formula  space group  method  averaged hole mass from the r2SCAN meta-GGA [m_e]  m*_DOS,e [m_e]  minimum directional electron effective mass [m_e]  largest principal value of the conduction-band effective mass tensor [m_e]  splitting between the lowest and next conduction bands at the conduction band minimum [eV]  hole DOS mass [m_e]
Cu1 O8 W2 Y1  P2/c, #13  a calculation of effective masses (r²SCAN on HSE06's structure, without spin-orbit coupling)  4.93  4.12  1.95  6.35  0.28  4.28
Bi1 Ge1 O6 Sb1  P312, #149  a calculation of effective masses (r²SCAN on HSE06's structure, without spin-orbit coupling)  0.64  0.44  0.37  0.69  1.68  1.01
Ba2HgWO6  Fm-3m  a calculation of effective masses (r²SCAN on HSE06's structure, without spin-orbit coupling)  0.64  0.75  0.37  0.37  0.41  7.60
O2 Rb1 Sb1  C2/c, #15  a calculation of effective masses (r²SCAN on HSE06's structure, without spin-orbit coupling)  3.11  1.53  0.69  2.70  1.46  7.70